First-principles data

At the r²SCAN level, monoclinic barium iridate [C2/m, #12] shows an ε′(633 nm) of 3.5 and an imaginary relative permittivity (2nk) at 633 nm of 0.95.

According to r²SCAN, tetragonal SrY<sub>4</sub>Mg<sub>5</sub> [P4/mmm, #123] has a plasma frequency of 2.82 eV, an rms electron group velocity at E<sub>F</sub> of 3.26 ×10⁵ m/s, a ρ·λ of 22.3 ×10⁻¹⁶ Ω m², an ω<sub>p</sub>,min of 2.34 eV, a largest principal plasma frequency of 3.03 eV and a ρ<sub>0λ</sub> along the best axis of 19.4 ×10⁻¹⁶ Ω m².

According to r²SCAN, orthorhombic ordered Ta<sub>0.75</sub>Nb<sub>0.25</sub>Mo<sub>2</sub> [Immm, #71] has an average atomic basin volume of tantalum from Bader analysis of 15.5 Å^3, an average atomic basin volume of niobium from Bader analysis of 14.6 Å^3 and an average atomic basin volume of molybdenum from Bader analysis of 16.8 Å^3.

According to r²SCAN, rhombohedral Hf<sub>3</sub>Zn<sub>5</sub> [R-3m, #166] has an average volume per atom of 16.6 Å3/atom.

At the r2SCAN+rVV10 level, tetragonal RbLiHgS<sub>2</sub> [I-4m2, #119] shows an effective mass of conduction electrons within the a–b plane of 0.25 mₑ and a conduction-band effective mass along c of 0.23 mₑ.

According to r2SCAN with HSE06 band edges, a N-on-Si antisite defect (N<sub>Si</sub>) in orthorhombic Ba<sub>2</sub>Si<sub>5</sub>N<sub>8</sub> [Pmn2<sub>1</sub>, #31] (Wyckoff position 2a (0, 0.95, 0.69)) (remark: further charges may be stable) has a ZPL energy for electron capture by the +1 charge state of 3.07 eV and a classical activation energy for non-radiative electron capture by a centre of charge +1 of 0.01 eV.

According to HSE06+SOC, the interface of In<sub>0.125</sub>Al<sub>0.4375</sub>Ga<sub>0.4375</sub>As with AlAs grown on AlAs(001) has a conduction band discontinuity ΔE<sub>c</sub> (positive if higher in AlAs) of -0.135 eV, a valence band discontinuity ΔE<sub>v</sub> (positive if higher in In<sub>0.125</sub>Al<sub>0.4375</sub>Ga<sub>0.4375</sub>As) of 0.390 eV, a calculated E<sub>g</sub>(In<sub>0.125</sub>Al<sub>0.4375</sub>Ga<sub>0.4375</sub>As) of 1.738 eV and a calculated E<sub>g</sub>(AlAs) of 1.992 eV.

At the rVV10 level, hexagonal WHf<sub>3</sub>Se<sub>8</sub> [P-6m2, #187] shows a compression modulus of 40 GPa.

At the PBE0 level, Ta on Zr's site next to a vacancy of O in monoclinic ZrO2 [P21/c] shows a (3+/2+) level relative to the valence band maximum of 3.79 eV, a (2+/1+) level relative to the valence band maximum of 4.00 eV, a (1+/0) level relative to the valence band maximum of 4.75 eV, a (0/1-) level relative to the valence band maximum of 5.27 eV and a (1-/3-) level relative to the valence band maximum of 5.57 eV.

At the r2SCAN+rVV10 level, trigonal Fr<sub>3</sub>As<sub>2</sub>Br<sub>9</sub> [P-3m1, #164] shows a hull distance of 0.0 meV atom⁻¹, a ρ of 5.26 g cm⁻³ and a formation energy per atom including spin-orbit coupling of -1.214 eV atom⁻¹.

According to r²SCAN, monoclinic Ba<sub>2</sub>ZnV<sub>2</sub>O<sub>8</sub> [P2<sub>1</sub>/c, #14] has an elastic stiffness constant C<sub>11</sub> of 84.5 GPa, an elastic stiffness constant C<sub>12</sub> of 38.0 GPa, an elastic stiffness constant C<sub>13</sub> of 58.8 GPa, an elastic stiffness constant C<sub>22</sub> of 115 GPa, an elastic stiffness constant C<sub>23</sub> of 55.3 GPa and an elastic stiffness constant C<sub>33</sub> of 104 GPa.

According to r²SCAN, hexagonal MgPd<sub>6</sub>Te<sub>2</sub> [P-62m, #189] has an average volume per atom of 17.2 Å3/atom.

At the r2SCAN with HSE06 band edges level, a Eu atom occupying a Bi lattice site (Eu<sub>Bi</sub>) in triclinic BiCuW<sub>2</sub>O<sub>8</sub> [P-1, #2] (remark: further charges may be stable; Its formation energy is below zero at every Fermi level, so either the crystal takes up this defect in bulk, or a competing phase that would limit it isn't listed) shows an unpaired electron count at charge 0 of 6 and an unpaired electron count at charge -1 of 7.

At the r²SCAN level, the (010) surface of La3Ag4Si4 [Immm] (ending in La3Ag4Si4 over La3Ag4Si4) shows an out-of-plane displacement of outer silver atoms (positive away from the slab centre) of -0.08 Å.

At the r2SCAN+rVV10 level, Li3PaTe4 [P2/c] shows a hull distance of 20 meV atom⁻¹, an E<sub>coh</sub> of 3.79 eV atom⁻¹, a ρ of 5.79 g cm⁻³ and a formation energy per atom including spin-orbit coupling of -1.081 eV atom⁻¹.

According to r²SCAN, tetragonal Cr<sub>3</sub>NiRh<sub>4</sub> [I4/mmm, #139] has an average atomic basin volume of chromium from Bader analysis of 10.1 Å^3, an average atomic basin volume of nickel from Bader analysis of 11.2 Å^3 and an average atomic basin volume of rhodium from Bader analysis of 16.0 Å^3.